DFT results

crystal & symmetry & method & binding energy Eb of the lowest-energy direct exciton [eV] & n_BSE(589 nm) \\
\hline
cubic MnZrF6 & Fm-3m & HSE06+BSE & 1.853 & 1.442 \\